First-principles data

At the r²SCAN+rVV10 level, AlF$_{3}$(01$\bar{1}$2) [R$\bar{3}$c] on a PbSe(100) [Fm$\bar{3}$m] substrate shows a work of separation of 0.222 J/m², a shortest distance across of 2.87 Å and an interface dipole of -0.189 eV. According to r²SCAN, Ca3Ga2 (space group P4/mbm) has a bulk modulus of 35 GPa. At the r²SCAN+rVV10 level, monoclinic Bi$_{2}$OF$_{4}$ (space group C2/c) shows a volume of 13.7 Å³ per atom. At the r²SCAN+rVV10 level, orthorhombic ordered PdSe$_{0.5}$S$_{0.5}$ (space group Pmc2$_{1}$) shows a volume of 18.5 Å³ per atom. According to HSEsol, the (110) surface of RaF2 (space group Fm-3m) (11.2 Å film) has a surface electron affinity of 0.70 eV. According to r²SCAN+rVV10, monoclinic ZrMgTe$_{3}$ (space group C2/m) has a density of 5.60 g/cm³, an energy above competing phases of 46 meV/atom and a cohesive energy of 4.06 eV/atom. At the r²SCAN level, MnPt9Ga2 (space group P4/mmm) shows a plasma frequency of 4.47 eV, a rms Fermi velocity of 3.78 ×10⁵ m/s, a resistivity times mean free path of 10.3 ×10⁻¹⁶ Ω m², a lowest plasma frequency of 3.90 eV, a highest plasma frequency of 4.73 eV and a resistivity times mean free path along best axis of 9.32 ×10⁻¹⁶ Ω m². At the v2-sregTM level, B19 PtV (+4.5% strain along [001], no Poisson relaxation) shows a density of states within about 0.2 eV of the Fermi level of 1.104 states/eV per atom and a mean Fermi velocity of 2.983 10⁵ m/s.